Simulation summary

r2SCAN with HSE06 band edges predicts that a Li dopant on a Zn site in trigonal SrZn2As2 (strontium zinc arsenide) (P-3m1, #164) (in the growth that favours it most) has a formation energy at the VBM for charge state 0 of 0.09 eV and a formation energy at the VBM for charge state -1 of 0.11 eV. r2SCAN+rVV10 predicts that triclinic MgGaAlTe2Se2 (P1, #1) has a linear pressure coefficient of Eg of -48.2 meV/GPa, a calculated slope of Eg versus the natural logarithm of volume of 1.68 eV and an inverse volume compressibility of 34.9 GPa. band alignment (HSE06, as a correction to r2SCAN+rVV10) gives the orthorhombic CdGaSbTe (010) surface (Pmn21, #31) (against: TiO2) a HSE06 conduction band offset at the most stable surface relative to rutile TiO2 of 1.27 eV, a hole barrier height from rutile TiO2 (HSE06) of -3.42 eV and a min(CBO, VBO) with respect to rutile TiO2 (HSE06) of -3.42 eV. HSE06 predicts that orthorhombic CdGaON (Pca21, #29) has a calculated VBM–CBM gap of 1.7 eV. r²SCAN predicts that Pd5HgP (P4/mmm) has a single-crystal elastic constant C11 of 219 GPa, a single-crystal elastic constant C12 of 167 GPa, a single-crystal elastic constant C13 of 120 GPa, a single-crystal elastic constant C33 of 227 GPa, a single-crystal elastic constant C44 of 42.7 GPa and a single-crystal elastic constant C66 of 93.1 GPa. r²SCAN gives the trigonal LaCu2BS4 (10-14) surface (P3121, #152) an E_surf of 0.7 J m-2. r2SCAN+U gives tetragonal Rb2NiO2 (rubidium nickel oxide) (I4/mmm, #139) a bulk modulus B of 30 GPa. vdW-DF-cx gives monoclinic La2Co2PbGe3Si2 (C2, #5) a density of states within about 0.4 eV of the Fermi energy of 0.399 states/eV per atom. r²SCAN gives Ba2La3NpN6 (C2/m) a V/N of 19 Å³/atom. r²SCAN predicts that monoclinic Ca4AlCo3O10 (calcium aluminum cobalt oxide) (Cm, #8) has a net magnetic moment μ of 0.5 μB/atom. r2SCAN+rVV10 predicts that monoclinic Sb2OSe2 (C2/m, #12) has a single-crystal elastic constant C46 of -8.4 GPa. r2SCAN+U predicts that orthorhombic BaEu2Mn2O7 (barium europium manganese oxide) (Cmcm, #63) has a Mn 3d orbital occupancy per atom of 4.9, an EF-referenced center of mass of the occupied Mn 3d partial DOS of -4.47 eV, an O 2p orbital occupancy per atom of 5.0 and an EF-referenced center of mass of the occupied O 2p partial DOS of -3.53 eV. r2SCAN+U gives monoclinic AlV3O6 (aluminum vanadium oxide) (C2, #5) a B/G of 2.09, a longitudinal sound velocity of 7.68 km/s, a transverse speed of sound of 4.15 km/s, an average sound velocity of 4.63 km/s, a ΘD of 627 K and a theoretical minimum κL of 1.8 W/m-K. r²SCAN predicts that rutile TaO2 (P42/mnm) has an average atomic basin volume of tantalum from Bader analysis of 10.2 Å3 and an average atomic basin volume of oxygen from Bader analysis of 12.5 Å3. r²SCAN predicts that monoclinic intermetallic LaAu9Ga3 (C2/m, #12) has a DOS at EF of 0.31 per eV per atom. r2SCAN+rVV10 predicts that hexagonal intermetallic CaBi (P63/mmc, #194) has an unscreened Drude plasma frequency ħω_p of 4.80 eV, a minimum unscreened plasma energy over polarizations of 1.61 eV, an energy of the lowest-lying plasmon of 5.59 eV, an onset of interband transitions of 2.07 eV and a solar-weighted absorptance of an optically thick sample of 55 %. HSE06 gives KW3Cl9 (P-31m) a maximum absolute local magnetic moment on W (atomic-sphere integration) of 1.03 μ_B. r2SCAN+SOC predicts that rhombohedral Bi2TeI (R-3m, #166) has a r2SCAN band gap with spin-orbit coupling of 0.00 eV. r2SCAN+rVV10 predicts that monoclinic Ba3LaZr2Ti2N8 (Cm, #8) has a minimum principal-axis plasma energy ħω_p,min of 1.74 eV, an intermediate-to-maximum principal plasma frequency ratio of 0.96, a solar absorptivity of a planar surface of 75 %, a daylight transmittance at a film thickness of 10 nm of 74 %, a localised surface plasmon Q factor (−ε1/ε2) for 1550 nm light of 1.70 and a reflectivity at 1550 nm of 52 %. r²SCAN gives hexagonal Ti4AlAsN2 (P-6m2, #187) an unscreened Drude plasma frequency ħω_p of 2.90 eV, a minimum unscreened plasma energy over polarizations of 2.62 eV, an energy of the lowest-lying plasmon of 16.33 eV, a solar-weighted absorptance of an optically thick sample of 44 %, a T_lum (film thickness 10 nm) of 20 % and a bandwidth of hyperbolic dispersion of 0.00 eV. r2SCAN+rVV10 gives hexagonal Li8AsCl5 (P-6m2, #187) a D_calc of 1.94 g/cm3, an energy above the convex hull of competing phases of 60 meV per atom and a crystal binding energy relative to isolated atoms of 3.30 eV atom⁻¹. r²SCAN gives SbB3O6 (C2) (at 300 K) a median vg of heat-carrying phonons of 3.6 km/s. HSE06+SOC predicts that holes in monoclinic BaAlNbO5 (barium aluminum niobium oxide) (C2/c, #15) has a peak relaxation-time-normalized power factor at room temperature of 21 ×10¹⁰ W/(m K² s), a peak relaxation-time-normalized power factor at 600 K of 33 ×10¹⁰ W/(m K² s) and a peak relaxation-time-normalized power factor at 900 K of 36 ×10¹⁰ W/(m K² s). HSE06+SOC predicts that holes in cubic ordered Mg0.75Zn0.25Te (P-43m, #215) has a thermopower at 600 K for a doping level of 1e+18 cm⁻³ of 617 uV/K, a thermopower at 600 K for a doping level of 1e+19 cm⁻³ of 420 uV/K, a thermopower at 600 K for a doping level of 1e+20 cm⁻³ of 229 uV/K and a thermopower at 600 K for a doping level of 1e+21 cm⁻³ of 85 uV/K. r²SCAN gives La2ScNi3Ge4 (P-4m2) a Sc quadrupolar coupling constant CQ (absolute value) of 2.95 MHz and a frequency of the uppermost Sc NQR line of 0.632 MHz. r2SCAN+rVV10 gives hexagonal KZnAs (potassium zinc arsenide) (P63/mmc, #194) a mean on-site force constant Φii of K of 33 N/m, a mean on-site force constant Φii of Zn of 105 N/m and a mean on-site force constant Φii of As of 121 N/m. r²SCAN gives orthorhombic intermetallic ScPdAu (Cmcm, #63) a wavelength of the dip in reflectivity of 560 nm and a dip reflectance of 39 %. r²SCAN predicts that orthorhombic SmEuCuS3 (samarium europium copper sulfide) (Pnma, #62) has a Sm 5d orbital occupancy per atom of 1.9, a Eu 5d orbital occupancy per atom of 1.4, a Eu 4f orbital occupancy per atom of 6.9, a normalized first moment of the occupied Eu 4f projected density of states about the VBM of -0.07 eV, a Cu 3d orbital occupancy per atom of 9.7 and a normalized first moment of the occupied Cu 3d projected density of states about the VBM of -3.15 eV. r2SCAN+SOC predicts that rhombohedral intermetallic HfTi2Fe9 (R-3m, #166) has a spin contribution to the magnetization of 1.28 T. r²SCAN gives hexagonal MnFeP a single-crystal elastic constant C11 of 334 GPa, a single-crystal elastic constant C12 of 106 GPa, a single-crystal elastic constant C13 of 136 GPa, a single-crystal elastic constant C33 of 281 GPa and a single-crystal elastic constant C44 of 130 GPa. r²SCAN gives hexagonal intermetallic ScCu3Ga2 (P63/mmc, #194) a DOS at EF of 0.30 per eV per atom. r2SCAN+rVV10 predicts that triclinic C11H6O4 (P-1, #2) has a ΔE_hull of 239 meV per atom, a crystal binding energy relative to isolated atoms of 5.57 eV atom⁻¹ and a D_calc of 1.69 g/cm3.